We ran r2SCAN+rVV10 on ZnSr2Sb2 in Ibam and found that its electron effective mass along b is 0.32 m_0, its electron mass parallel to the a-axis is 0.71 m_0 and its electron mass parallel to the c-axis is 0.91 m_0.

When Cs2H2SSe in P-1 (P-1 configuration, 100% heteroatomic pairs) is calculated with PBEsol, the ΔEf is -0.76 eV/atom.

We ran r2SCAN on SnIr2Si2 in I4/mmm and found that its electronic density of states at the Fermi level N(EF) is 0.34 per eV per atom.

When GaTaP2O12S in Cc is calculated with r2SCAN, the ΔE(VB1–VB2) is 0.07 eV.